Simulation summary

Task: estimate the SOGGA result for Sr2Sn4Te5S (C2/m) (remark: doubtful: it includes the strain energy of another functional's geometry).
Answer: SrSn<sub>2</sub>Te<sub>3</sub>–SrSn<sub>2</sub>S<sub>3</sub> mixing energy (Immm endmembers as reference) 12.64 meV/atom